Calculations on GaN(10-10) contacted by Ta5B6 with r2SCAN with HSE06 band edges (remark: this method failed its lab check) yield a Schottky barrier to the conduction band of 1.05 eV and a Schottky barrier to the valence band of 2.10 eV. With r2SCAN with hybrid band edges, we obtain for a film of a-Al0.5Sn0.5O1.5N0.17 on GaN (remark: a learned potential made the glass; this method failed a lab check: barrier for electrons) a conduction band offset (insulator minus the semiconductor) of 0.0510 eV. Calculations on AlP(001) contacted by Mg2Au with r2SCAN with HSE06 band edges (remark: this method failed its lab check) yield a Schottky barrier to the conduction band of 0.73 eV and a Schottky barrier to the valence band of 1.53 eV.